First-principles data

| crystal | symmetry | theory | result |
|---|---|---|---|
| gold germanide Au3Ge | I4/mmm | rMS-RPBEl | cell volume 138.7 Å³; number of formula units Z 2; volume per atom 17.34 Å³ |
| cesium rubidium lanthanum oxide CsRbLa2O4 | P-6m2 | r²SCAN | volume of the unit cell (8 atoms) 163.5 Å³ |